According to r²SCAN, BaAl$_{2}$GeSi (No. 156) has a Ge quadrupolar coupling magnitude of 1.37 MHz, a Ge NQR frequency ν$_{NQR}$ (highest line) of 0.228 MHz, a V$_{zz}$(Si) of -0.80 ×10²¹ V/m² and a Si-site field-gradient asymmetry parameter of 0.00.
At the r²SCAN level, TiMoGaC (No. 187) shows a Mo quadrupolar coupling magnitude of 0.551 MHz, a Mo NQR frequency ν$_{NQR}$ (highest line) of 0.165 MHz, a V$_{zz}$(C) of -0.20 ×10²¹ V/m² and a C-site field-gradient asymmetry parameter of 0.00.
At the r²SCAN+rVV10 level, ordered In$_{0.5}$Al$_{0.5}$Se (No. 2) shows an Al quadrupolar coupling magnitude of 2.20 MHz and an Al NQR frequency ν$_{NQR}$ (highest line) of 0.588 MHz.
At the r²SCAN level, BiGaTeO$_{6}$ (No. 149) shows an O quadrupolar coupling magnitude of 6.16 MHz and an O NQR frequency ν$_{NQR}$ (highest line) of 1.64 MHz.
According to r²SCAN, TaRuRhPt (No. 47) has a Ru quadrupolar coupling magnitude of 42.7 MHz, a Ru NQR frequency ν$_{NQR}$ (highest line) of 12.8 MHz and a V$_{zz}$(Rh) of 2.71 ×10²¹ V/m².
According to r²SCAN, calcium tantalum oxynitride (No. 26) has a N quadrupolar coupling magnitude of 1.41 MHz and a N NQR frequency ν$_{NQR}$ (highest line) of 1.20 MHz.
At the r²SCAN level, Ta$_{10}$Ga$_{6}$N (No. 162) shows a N quadrupolar coupling magnitude of 0.121 MHz and a N NQR frequency ν$_{NQR}$ (highest line) of 0.091 MHz.
At the r²SCAN level, Nb$_{2}$VRh (No. 131) shows a V quadrupolar coupling magnitude of 0.192 MHz, a V NQR frequency ν$_{NQR}$ (highest line) of 0.041 MHz, a V$_{zz}$(Rh) of 1.93 ×10²¹ V/m² and a Rh-site field-gradient asymmetry parameter of 0.69.